PtCoGe [P3m1] was studied in SevenNet-l3i5 (machine-learned potential), where its single-crystal elastic constant C44 equals 10.01 GPa, its Poisson's ratio (Voigt–Reuss–Hill average) equals 0.453, its isotropic aggregate VP equals 3.817 km/s, its polycrystalline shear wave velocity equals 1.114 km/s and its θD^el equals 157.2 K.

Within PET-OMat-S (machine-learned potential), Y3Sc2 [R-3m] is found to have a single-crystal elastic constant C44 of 16.84 GPa, a Poisson's ratio (Voigt–Reuss–Hill average) of 0.298, an isotropic aggregate VP of 3.969 km/s, a polycrystalline shear wave velocity of 2.127 km/s and a θD^el of 229.8 K.

Within MACE-MPA-0 (machine-learned potential), CsRbCd2Bi2 [P4mm] is found to have a single-crystal elastic constant C44 of 5.72 GPa, a Poisson's ratio (Voigt–Reuss–Hill average) of 0.285, an isotropic aggregate VP of 2.018 km/s, a polycrystalline shear wave velocity of 1.107 km/s and a θD^el of 108.0 K.

NbVPd6 [P-6m2] was studied in MACE-MPA-0 (machine-learned potential), where its single-crystal elastic constant C44 equals 45.06 GPa, its Poisson's ratio (Voigt–Reuss–Hill average) equals 0.330, its isotropic aggregate VP equals 5.020 km/s, its polycrystalline shear wave velocity equals 2.527 km/s and its θD^el equals 339.4 K.

Within MACE-MPA-0 (machine-learned potential), Pt5Rh3 [R-3m] is found to have a single-crystal elastic constant C44 of 77.97 GPa, a Poisson's ratio (Voigt–Reuss–Hill average) of 0.345, an isotropic aggregate VP of 4.543 km/s, a polycrystalline shear wave velocity of 2.211 km/s and a θD^el of 299.3 K.